Computed values

PBE against the same mixture run on rhombohedral ordered Ba0.5Sr0.5S (space group R-3m, No. 166), compare: mixture finished: E(compound) − E(competing-phase mixture) in DFT-PBE = 12 meV/atom
RPBE run on TaNbN (space group P4/nmm) finished: average volume per atom = 13.5 Å^3/atom
HSE06@PBE run on rhombohedral B2 P1 Sb1 (space group R3m, No. 160) finished: calculated direct gap Eg,dir = 2.297 eV
PBEsol+U run on orthorhombic N2 O1 Ti2 (space group Cmc2_1, No. 36), (010) surface plane, t_film = 12.1 Å (remark: doubtful: it includes the strain energy of another functional's geometry) finished: specific surface energy = 1.49 J m⁻²